crystal & space group & case & method & work function [eV] \\
\hline
NiScMg & P-62m & (10-10)-oriented surface, thickness t = 6.1 Å & DFT-HSE06 & 3.3 \\